First-principles data

trigonal NbW₃S₄Se₄ [P3m1] by GFN1-xTB (tight binding) -> unit cell volume 211.8 Å³, number of atoms in the cell 12
tetragonal CoPt [P4/nmm] by DFT-r2SCAN -> unit cell volume 52.74 Å³, number of formula units Z 2
tetragonal Sn₂SbAs [P4/mmm] by PET-OMAD-S (machine-learned potential) -> unit cell volume 103.3 Å³, number of formula units Z 1
monoclinic Fe₂Ni₃Pd₄ [C2/m] by PET-OMat-S (machine-learned potential) -> unit cell volume (18 atoms) 236.8 Å³